| formula | space group | case | method | cleavage energy [J/m2] |
|---|---|---|---|---|
| hexagonal indium(II) sulfide | P63/mmc | 2D sheet, 3 ML | PET-OMat-S+D3(BJ) (machine-learned potential) | 0.32 |
| FeC2N2S2 | C2/m | sheet, 1 layer | rev-vdW-DF2 | 0.24 |
| trigonal zirconium(IV) molybdate | P-3m1 | 2D sheet, 2 ML | PBE+D3(BJ) | 0.48 |
| hexagonal tungsten(IV) sulfide | P63/mmc | 2D sheet, 4 ML | MACE-MPA-0+D3(BJ) (machine-learned potential) | 0.50 |
| monoclinic SnSSe | Cm | 2D sheet, 2 ML | PBE+D3(BJ) | 0.35 |
| 1T-cobalt ditelluride | - | 2D sheet, 1L | PBE+D2 | 0.80 |
| Bi2O2ClBr | P21/m | sheet, 1 layer | SevenNet-0+D3(BJ) (machine-learned potential) | 0.37 |
| trigonal WSTe | P-3m1 | 2D sheet, 2 ML | PET-OMAD-S+D3(BJ) (machine-learned potential) | 1.02 |
| monoclinic ordered Sb2S1.5Te1.5 | Cm | 2D sheet, 1L | PBE+D3(BJ) | 0.45 |
| rhombohedral ScSbSe2Te | R3m | 2D sheet, 2 ML | PBE+D3(BJ) | 0.57 |
| GaSe | P-6m2 | sheet, 4 layers | PBE+D3(BJ) | 0.30 |
| monoclinic HfSnSe4 | C2/m | 2D sheet, 2 ML | PET-MAD-S 1.6+D3(BJ) (machine-learned potential) | 0.32 |